Computed values

## ScSbO4 (I41md)
r²SCAN+rVV10 results
unit cell volume: 282.2 Å³
number of atoms in the cell: 24
volume per atom: 11.76 Å³

## KNaZnS2 (C2/c)
SevenNet-0 (machine-learned potential) results
unit cell volume (20 atoms): 507.4 Å³
volume per atom: 25.37 Å³

## Pb2NI (R-3m)
GGA-PBE results
unit cell volume (hexagonal axes): 316.2 Å³
number of atoms in the cell: 12
volume per atom: 26.35 Å³

## W4Ga2C3 (P-6m2)
r²SCAN results
unit cell volume (Z = 1): 112.0 Å³